Simulation summary

orthorhombic Al3N8Sc5 (Cmm2) was studied in PBEsol, where its unit cell volume equals 325.9 Å³, its number of formula units Z equals 2 and its volume per atom equals 10.18 Å³. Within PET-OMAD-S (machine-learned potential), monoclinic Ge7Sb4Sn (P2) is found to have a unit cell volume of 267.4 Å³, a number of formula units Z of 1 and a volume per atom of 22.28 Å³. triclinic C52H46S4 (P-1) was studied in LDA, where its unit cell volume equals 981.6 Å³, its number of atoms in the cell equals 102 and its volume per atom equals 9.623 Å³. TiSe (P63/mmc) was studied in r²SCAN, where its unit cell volume (Z = 2) equals 68.60 Å³. Within r²SCANh, monoclinic Ra2S4Si (P21/m) is found to have a unit cell volume of 406.7 Å³, a number of atoms in the cell of 14 and a volume per atom of 29.05 Å³. Within r²SCAN+U, triclinic CoGe2LiO6 (P1) is found to have a unit cell volume (20 atoms) of 217.4 Å³. orthorhombic B3InO6 (Ibam) was studied in HSE06, where its unit cell volume equals 369.6 Å³ and its number of formula units Z equals 4. Within r²SCAN+U+rVV10, orthorhombic N2O7Ti (Cmc21) is found to have a unit cell volume of 480.4 Å³, a number of formula units Z of 4 and a volume per atom of 12.01 Å³. orthorhombic B2O6TaTl (Pmn21) was studied in r²SCAN, where its unit cell volume (Z = 2) equals 277.8 Å³. Within rVV10, hexagonal Ga4Rh2Zr3 (P-6) is found to have a unit cell volume of 160.0 Å³, a number of formula units Z of 1 and a volume per atom of 17.78 Å³. orthorhombic N4Nb2VZr (Imm2) was studied in r²SCAN, where its unit cell volume (16 atoms) equals 168.0 Å³ and its volume per atom equals 10.50 Å³. Within PBEsol, rhombohedral B2In3P4Sb (R3m) is found to have a unit cell volume (hexagonal axes) of 578.9 Å³ and a number of formula units Z of 3.